{"compound": "BeB₂O₄", "space_group": "R-3", "method": "first-order quasi-harmonic phonons in HSE06 (with r²SCAN's k-mesh correction)", "HSE06 equilibrium volume at 300 K with phonon contributions [Å3/atom]": 7.14, "fraction of the positive contribution to thermal expansion canceled by modes with negative Grüneisen parameters at 300 K (HSE06) [%]": 0.00}